AlB2-type MgB$_{2}$ | PBE+D3 (remark: the same as without the splitting, since it is a metal in PBE+D3) | highest phonon at Γ with LO-TO splitting 700 cm⁻¹